First-principles data

Q: What does r2SCAN with HSE06 band edges give for a P vacancy defect in AsBePSi (space group I2$_{1}$2$_{1}$2$_{1}$) (in the growth limit that most favours this defect)?
A: The E$_{f}$(q = +1, E$_{F}$ = E$_{VBM}$) is 1.78 eV, the E$_{f}$(q = 0, E$_{F}$ = E$_{VBM}$) is 2.63 eV and the E$_{f}$(q = -1, E$_{F}$ = E$_{VBM}$) is 4.07 eV.

Q: What does r2SCAN with HSE06 band edges give for a N-on-O substitution in ordered Ga$_{1.5}$Al$_{0.5}$O$_{3}$ (space group R$\bar{3}$) (18f site at (0.0, 0.3, 0.38), most favorable growth conditions for the defect) (remark: further charges may be stable)?
A: The E$_{f}$(q = +3, E$_{F}$ = E$_{VBM}$) is -1.05 eV, the E$_{f}$(q = +2, E$_{F}$ = E$_{VBM}$) is 0.03 eV, the E$_{f}$(q = +1, E$_{F}$ = E$_{VBM}$) is 1.37 eV, the E$_{f}$(q = 0, E$_{F}$ = E$_{VBM}$) is 2.77 eV and the E$_{f}$(q = -1, E$_{F}$ = E$_{VBM}$) is 5.15 eV.